Simulation summary

With r²SCAN, we obtain for Lu3ScO6 (space group R-3, rhombohedral) a lattice vibrational free energy at 50 K of 61 meV atom⁻¹, a lattice vibrational free energy at 100 K of 59 meV atom⁻¹, a lattice vibrational free energy at 200 K of 50 meV atom⁻¹, a lattice vibrational free energy at 298 K of 32 meV atom⁻¹, a lattice vibrational free energy at 600 K of -58 meV atom⁻¹ and a lattice vibrational free energy at 1000 K of -234 meV atom⁻¹.
With r²SCAN, we obtain for BaAgCrSe3 (space group P2_1/m, monoclinic) a lattice vibrational free energy at 50 K of 23 meV atom⁻¹, a lattice vibrational free energy at 100 K of 17 meV atom⁻¹, a lattice vibrational free energy at 200 K of -8 meV atom⁻¹, a lattice vibrational free energy at 298 K of -45 meV atom⁻¹, a lattice vibrational free energy at 600 K of -201 meV atom⁻¹ and a lattice vibrational free energy at 1000 K of -468 meV atom⁻¹.
With r2SCAN+U, we obtain for BaNiP2O7 (space group P-1) a lattice vibrational free energy at 50 K of 88 meV atom⁻¹, a lattice vibrational free energy at 100 K of 86 meV atom⁻¹, a lattice vibrational free energy at 200 K of 77 meV atom⁻¹, a lattice vibrational free energy at 298 K of 61 meV atom⁻¹, a lattice vibrational free energy at 600 K of -18 meV atom⁻¹ and a lattice vibrational free energy at 1000 K of -176 meV atom⁻¹.
With r²SCAN, we obtain for HgGa4As4S (space group R3m, rhombohedral) a lattice vibrational free energy at 50 K of 32 meV atom⁻¹, a lattice vibrational free energy at 100 K of 27 meV atom⁻¹, a lattice vibrational free energy at 298 K of -25 meV atom⁻¹, a lattice vibrational free energy at 600 K of -162 meV atom⁻¹ and a lattice vibrational free energy at 1000 K of -404 meV atom⁻¹.